Task: estimate the r2SCAN meta-GGA result for Ga₃AgBa₂ (Fmmm, #69).
Answer: imaginary part of the dielectric constant due to interband transitions at 3 eV 7.9 and imaginary part of the dielectric constant due to interband transitions at 5 eV 5.7

Task: estimate the PBEsol+DMFT result for MoCo2 (Immm).
Answer: long-time d-shell moment in the paramagnet (maximum over sites) 0.397 μB, largest instantaneous d-shell magnetic moment 1.769 μB and m*/m_band 1.663